Simulation summary

Compound, Space group, Functional, Result
HfMoO5, Amm2, DFT-PBE, cell volume (14 atoms) 201.4 Å³
InMoF6, R-3, DFT-r2SCAN, volume of the conventional unit cell (hexagonal axes) 345.4 Å³; number of formula units Z 3; volume per atom 14.39 Å³
La2PdPt3Ga2, P3m1, DFT-r2SCAN, volume of the unit cell (8 atoms) 165.8 Å³
AuCu5, Pmmn, DFT-r2SCAN, unit cell volume (12 atoms) 150.8 Å³
KAlO2, P4_12_12, r2SCAN+D3(BJ)-ATM, unit cell volume 231.6 Å³; number of atoms in the cell 16
Zr3BN, R32, DFT-PBEsol, "unit cell volume (hexagonal axes, 30 atoms) 452.3 Å³; volume per atom 15.08 Å³"
Si2CGe, P3m1, DFT-PBEsol, unit cell volume (8 atoms) 120.5 Å³
PdCo3Ge2Si2, Pm, revPBE, conventional cell volume (Z = 1) 109.0 Å³